Simulation summary

Crystal & Symmetry & Theory & Result \\
\hline
Co1 Ni5 & Cmmm & SevenNet-l3i5 (machine-learned potential) & cell volume V (12 atoms) 129.7 Å³ \\
UWO6 & R-3 & r²SCAN+U & cell volume V (hexagonal axes, 24 atoms) 356.9 Å³ \\
Cr2 O9 W2 & Pmmn & r2SCAN & cell volume V 352.8 Å³; number of atoms in the cell 26 \\
O4 Si1 Sn1 & P-421m & revTPSS & cell volume V (12 atoms) 120.6 Å³ \\
Ba2CoH6 & Fm-3m & r2SCAN & cell volume V (36 atoms) 484.2 Å³ \\
Al2ScN3 & P3m1 & r2SCAN & cell volume V 140.3 Å³; number of atoms in the cell 12 \\
Ba1 Bi1 Na1 O6 Ti1 & F-43m & SevenNet-0 (machine-learned potential) & cell volume V 554.8 Å³; number of atoms in the cell 40 \\
Co1 Ir1 Ru6 & Pm-3 & MACE-MPA-0 (machine-learned potential) & cell volume V (8 atoms) 112.9 Å³; volume per atom 14.12 Å³ \\
boron(III) chloride & P63/m & PBEsol+D3 & cell volume V (Z = 2) 188.1 Å³ \\
CaCu5-type YCo5 & - & r2SCAN & cell volume V 82.62 Å³; number of atoms in the cell 6 \\
C1 Ge1 Si1 & Imm2 & PBEsol & cell volume V (12 atoms) 169.6 Å³ \\
Al1 Ga4 P5 & Imm2 & GFN1-xTB (tight binding) & cell volume V 445.3 Å³; number of formula units Z 2 \\